{"formula": "ScRu2Ge2", "sg": "I4/mmm", "xc": "GGA-PBEsol", "bulk elastic modulus [GPa]": 157}
{"formula": "GeNb7", "sg": "Pm-3, No. 200", "xc": "r2SCAN meta-GGA", "bulk elastic modulus [GPa]": 178}
{"formula": "PbAlO(BO3)", "sg": "Pnma", "xc": "vdW-DF-cx, Reuss's bound, as under hydrostatic pressure", "bulk elastic modulus [GPa]": 76}
{"formula": "BaRu3Sn6", "sg": "Cmcm, No. 63", "xc": "r2SCAN meta-GGA", "bulk elastic modulus [GPa]": 73}
{"formula": "Bi2InPd8", "sg": "Immm, No. 71", "xc": "r2SCAN meta-GGA", "bulk elastic modulus [GPa]": 137}
{"formula": "MnSi8W3", "sg": "P4/mmm, No. 123", "xc": "r2SCAN meta-GGA", "bulk elastic modulus [GPa]": 219}
{"formula": "GaSc3Zn2", "sg": "P-3m1, No. 164", "xc": "r2SCAN meta-GGA", "bulk elastic modulus [GPa]": 84}
{"formula": "La2PtSi", "sg": "Amm2, No. 38", "xc": "r2SCAN meta-GGA", "bulk elastic modulus [GPa]": 71}
{"formula": "C2GaHf3", "sg": "P63/mmc, No. 194", "xc": "r2SCAN meta-GGA", "bulk elastic modulus [GPa]": 169}
{"formula": "CaNbO2N", "sg": "Pmc21", "xc": "r2SCAN meta-GGA", "bulk elastic modulus [GPa]": 144}
{"formula": "BaMg2O7Si2", "sg": "C2/c, No. 15", "xc": "r2SCAN meta-GGA", "bulk elastic modulus [GPa]": 69}
{"formula": "Na15Mg4Al7Sn4O30", "sg": "C2", "xc": "r2SCAN meta-GGA", "bulk elastic modulus [GPa]": 126}
{"formula": "Al5Pt4Y2", "sg": "Fmmm, No. 69", "xc": "r2SCAN meta-GGA", "bulk elastic modulus [GPa]": 136}
{"formula": "Co4AsP3", "sg": "Pm", "xc": "r2SCAN meta-GGA", "bulk elastic modulus [GPa]": 187}
{"formula": "CsMgP3Zn3", "sg": "Pmm2, No. 25", "xc": "MACE-MPA-0 (machine-learned potential)", "bulk elastic modulus [GPa]": 31}
{"formula": "Ba2OSnSr", "sg": "Imma, No. 74", "xc": "r2SCAN+rVV10", "bulk elastic modulus [GPa]": 44}